Computed values

Calculations on TiW (Pmmn) with DFT (r2SCAN) yield an elastic stiffness constant C11 of 279 GPa, an elastic stiffness constant C12 of 148 GPa, an elastic stiffness constant C13 of 140 GPa, an elastic stiffness constant C22 of 308 GPa, an elastic stiffness constant C23 of 135 GPa and an elastic stiffness constant C33 of 307 GPa.